[PET-MAD-S 1.6 (machine-learned potential)] Na4SiCN4 (#12): Hill shear modulus = 14.24 GPa, Hill-averaged Young's modulus = 38.29 GPa, Poisson's ratio (Voigt–Reuss–Hill average) = 0.345, aggregate compressional wave velocity V_P = 5.290 km/s, aggregate shear-wave velocity V_S = 2.574 km/s, elastic Debye temperature θ_D = 352.8 K